PBE+U gives rhombohedral RbK3EuBr6 in R-3c, rhombohedral a unit cell volume (hexagonal axes, Z = 6) of 2544 Å³.